GaMo3N5 [Cm] was studied in r2SCAN, where its formation energy from the elements equals -0.49 eV per atom.